- CaSnO3 in Cmcm, +2% uniaxial strain along [100]: DFT-HSE06 computed bandgap 4.10 eV; vs expt.: unstrained CaSnO3 (orthorhombic perovskite, Pnma): band gap = 4.4 eV
- Ni2Hf2Sb in #127: DFT-r2SCAN main component V_zz of the EFG tensor at Hf -25.3 ×10²¹ V/m², quadrupole asymmetry parameter for hafnium 0.71, absolute value of eQV_zz/h at the hafnium nucleus 2059 MHz, highest Hf NQR frequency 417 MHz, main component V_zz of the EFG tensor at Ni 2.78 ×10²¹ V/m², quadrupole asymmetry parameter for nickel 0.80
- copper silver selenide in #12: DFT-HSE06 computed E_g (direct) 1.08 eV, computed E_g^SOC 1.08 eV
- film of a-Al0.5Ti0.5O1.27N0.32 on GaN: r2SCAN with hybrid band edges (remark: a learned potential made the glass) hole injection barrier 0.341 eV
- IrSF in #156: DFT-r2SCAN powder SHG coefficient 39.0 pm/V, d_max for E(2ω) ∥ E(ω) 57.8 pm/V, Miller's delta 0.088 pm/V
- Ag5CrBr8 in Cmmm: r2SCAN+U+rVV10 opposite-spin valence band edge below the VBM 0.05 eV, opposite-spin CBM relative to the overall CBM 0.95 eV
- Y4Ga2Te in I-42d: DFT-r2SCAN main component V_zz of the EFG tensor at Te 11.6 ×10²¹ V/m², quadrupole asymmetry parameter for tellurium 0.00
- hcp holmium in #194: DFT-r2SCAN (remark: 4f moments left out) d ln μ/d ln V of the magnetic moment μ 0.48, K 43.1 GPa; vs expt.: bulk modulus = 39.7 GPa (measurement temperature between 1 and 300 K)
- ZnP2S6 in #15, vacant S site (Va_{S}), Wyckoff site 8f, x = 0.13, y = 0.29, z = 0.1: r2SCAN with HSE06 band edges (remark: further charges may be stable) emission bandwidth at 300 K for electron capture by a center of charge +2 0.50 eV
- ZrSi on Si(001), with segregated Te: DFT-r2SCAN γ_int 1.54 J/m²
- GePoO4 in #88, temperature: 900, bands: hse06, carriers: electrons, doping: 19: AMSET without the carriers' screening of phonons (r2SCAN's bands fitted to HSE06's, with spin-orbit coupling) S (AMSET, n_e = 10¹⁹ cm⁻³, T = 900 K) -576 μV K⁻¹, peak n-type thermoelectric power factor S²σ at 900 K from AMSET 5.0 μW/(cm K²), AMSET power factor at 900 K and optimal electron doping along the most favourable axis 6.7 μW/(cm K²), best-to-worst-axis S²σ ratio at 900 K from AMSET, at the electron concentration that maximizes the best-axis S²σ 4.1, zT_max (n-type, 900 K, assumed κ_lat) 0.40
- Zn6Cu8Rh in #148: DFT-r2SCAN CIE 1976 lightness 85, CIELAB a* -1, CIE b* 10, C*_ab 10